Simulation summary

PET-OMat-S (machine-learned potential) run on monoclinic calcium dicarbide-III finished: unit cell volume = 196.4 Å³, number of atoms in the cell = 12, volume per atom = 16.37 Å³